compound  symmetry  case  theory  remark  result  experiment
Sr2Ir  Fm-3m  -  r2SCAN meta-GGA  -  V/N 31.3 Å^3/atom  -
Fe3O2F2  Pmma  -  r2SCAN+U  has imaginary modes; without LO-TO splitting  top zone-centre optical mode 627 cm^-1  -
BaZnTe2O7 (010) surface  Ama2  outermost layer Ba, subsurface 2 O  r2SCAN meta-GGA  -  γ_surf 0.54 J/m2  -
orthorhombic perovskite strontium stannate  Pnma  -  r2SCAN+rVV10  -  magnetic moment per atom 0.00 μ_B/atom  -
Tb(0001) on a Dy(0001) substrate  -  -  r2SCAN+rVV10  -  work per unit area to separate the interface into two free surfaces 2.51 J/m2; closest atomic contact across the interface 3.51 Å; V_CPD 0.00664 eV  -
strontium imide  Pnma  Si(N) defect  r2SCAN with HSE06 band edges  further charges may be stable  zero-phonon line energy E_ZPL for capture of a hole by the defect with charge -1 1.62 eV; Franck–Condon relaxation energy on hole trapping by the -1 charge state 0.63 eV; mean phonon energy ħω for hole capture at q = -1 48 meV; peak photon energy emitted if hole capture by the -1 charge state is radiative 0.99 eV  -
Ag2HgF8  P4/mcc  -  r2SCAN meta-GGA  -  distance to the convex hull 0.0 meV atom⁻¹; atomisation energy per atom 2.52 eV per atom; volumetric mass density 5.71 g cm⁻³; energy of formation including the spin-orbit interaction -1.315 eV per atom  -
LaZn2Al2  I4/mmm  -  r2SCAN meta-GGA  -  first-neighbor distance r(Zn–Al) 2.57 Å; first-neighbor distance r(La–Al) 3.33 Å  -
hexagonal germanium oxide  -  H(i) defect  r2SCAN with HSE06 band edges  -  N_unpaired (q = +1) 0.00; N_unpaired (q = 0) 1; N_unpaired (q = -1) 0.00  -
CsCaGaS3  Cmcm  -  r2SCAN+rVV10  -  conduction-band effective mass 0.44 m_0  -
Pd8Bi2Sb  C2/m  -  r2SCAN meta-GGA  -  Sb 5s electron count per atom (filled states) 1.6; centroid of the occupied Sb 5s PDOS (E_F = 0) -10.30 eV; Sb 5p electron count per atom (filled states) 3.1; centroid of the occupied Sb 5p PDOS (E_F = 0) -4.64 eV  -
Mn2Pt2O7  Fd-3m  at 600 K  r2SCAN+U  -  frequency ω at which the normalized cumulative κ_L reaches 50% 75 cm^-1; frequency ω at which the normalized cumulative κ_L reaches 90% 247 cm^-1  -
indium(III) antimonide  -  +2.4% uniaxial strain along [110]  DFT-LDA  -  lowest optical-branch frequency at the BZ center (negative for an imaginary mode) 174.4 cm^-1  -
tungsten  Pm-3n  -  HSE06 hybrid DFT  doubtful  density of states within about 0.2 eV of the Fermi energy 0.160 states/eV per atom  -
CaLaY2Fe  P4/mmm  -  r2SCAN meta-GGA  -  EFG tensor eigenvalue V_zz for Ca 0.28 ×10²¹ V/m²; Ca-site field-gradient asymmetry parameter 0.95; absolute value of eQV_zz/h at the calcium nucleus 0.276 MHz; frequency of the uppermost Ca NQR line 0.053 MHz; EFG tensor eigenvalue V_zz for La -3.65 ×10²¹ V/m²; La-site field-gradient asymmetry parameter 0.83  -
Ca2Pt4Ga3Al (101) surface  P-4m2  outermost layer PtGa, subsurface PtGa and PtGa  r2SCAN meta-GGA  -  workfunction 4.62 eV  -
Y2ScTe3  Immm  -  r2SCAN+rVV10  -  DOS at the Fermi level (SOC included) 0.60 per eV per atom  -
α-tungsten carbide  -  -  HSE06 hybrid DFT  -  density of states within about 0.2 eV of the Fermi energy 0.083 states/eV per atom  -
Ca19Ag8N7  Fm-3m  -  r2SCAN meta-GGA  -  bulk modulus 48 GPa  -
CaP  P-62m  -  HSE06 with spin–orbit coupling  -  Seebeck tensor component S_aa at 600 K without doping 525 μV/K; Seebeck tensor component S_aa at 900 K without doping 353 μV/K; c-axis Seebeck coefficient α_c (undoped, T = 600 K) -537 μV/K; c-axis Seebeck coefficient α_c (undoped, T = 900 K) -379 μV/K  -
ScSbTe3  Pnma  -  r2SCAN+rVV10  -  vibrational Helmholtz energy A_vib at 50 K 20 meV atom⁻¹; vibrational Helmholtz energy A_vib at 100 K 13 meV atom⁻¹; vibrational Helmholtz energy A_vib at 200 K -16 meV atom⁻¹; vibrational Helmholtz energy A_vib at 298 K -56 meV atom⁻¹; vibrational Helmholtz energy A_vib at 600 K -224 meV atom⁻¹; vibrational Helmholtz energy A_vib at 1000 K -506 meV atom⁻¹  -
ZrS2  P63mc  at 300 K  r2SCAN+rVV10  -  κ_lat (a axis) 15 W/(m K); b-direction phonon thermal conductivity k_ph 15 W/(m K); lattice thermal conductivity along the c axis 2.3 W/(m K)  ZrS2 (P-3m1): thermal conductivity = 2.22 W/(m K)
Ca2NiPt4Ga3  P-4m2  -  r2SCAN meta-GGA  metallic, and in good metals electrons carry most of the heat  ratio of bulk modulus to shear modulus 3.52; longitudinal speed of sound 4.04 km/s; transverse acoustic velocity 1.84 km/s; average speed of sound 2.07 km/s; Debye temperature (Θ_D) 235 K; amorphous limit of the lattice thermal conductivity 0.62 W/(m K)  -
Ag6In3Ga2  P-1  -  r2SCAN meta-GGA  -  ρλ along the worst axis 20.5 ×10⁻¹⁶ Ω m²  -
VF5  Pnma  -  r2SCAN+rVV10 and r2SCAN  -  strongest infrared line wavenumber 766 cm^-1; integrated intensity of the strongest infrared absorption band 470 km/mol; total infrared intensity 2420 km/mol; highest polar longitudinal optical phonon frequency 851 cm^-1  -
HfTaGaC  P-3m1  -  PET-MAD-S 1.6 (machine-learned potential)  -  elastic constant C44 125.2 GPa; Hill-averaged Poisson ratio 0.231; polycrystalline P-wave velocity 4.994 km/s; polycrystalline shear wave velocity 2.954 km/s; θ_D from elastic constants 393.7 K  -
Mg2Cu6P5  I4/mmm  -  r2SCAN meta-GGA  -  Cu 3d PDOS at E_F (states/eV/Cu atom) 0.11; P 3p PDOS at E_F (states/eV/P atom) 0.29  -
HfSnSi2O7  C2  O vacancy, site 4c at 0.14 0.19 0.26  HSE06 hybrid DFT  -  charge-state transition level (+2/0) referenced to the VBM 1.90 eV; charge-state transition level (+2/0) under the CBM 2.27 eV; charge-state transition level (0/−1) referenced to the VBM 2.64 eV; charge-state transition level (0/−1) under the CBM 1.52 eV; charge-state transition level (−1/−2) referenced to the VBM 3.87 eV; charge-state transition level (−1/−2) under the CBM 0.30 eV  -
BaSmCuS3  Cmcm  -  r2SCAN meta-GGA  -  ratio of bulk modulus to shear modulus 2.21; longitudinal speed of sound 4.16 km/s; transverse acoustic velocity 2.21 km/s; average speed of sound 2.47 km/s; Debye temperature (Θ_D) 256 K; amorphous limit of the lattice thermal conductivity 0.58 W/(m K)  -
Cs3Sc2Te4  P-3m1  -  r2SCAN+rVV10  -  V/N 40.8 Å^3/atom  -
Co5Ge (10-10) surface  P-3m1  -  r2SCAN meta-GGA  -  workfunction 4.42 eV  -
CrB-type manganese monoboride  -  -  r2SCAN meta-GGA  -  enthalpy of formation -0.46 eV per atom  MnB (orthorhombic, Pnma): formation enthalpy = -75.3 kJ/mol (298.15 K)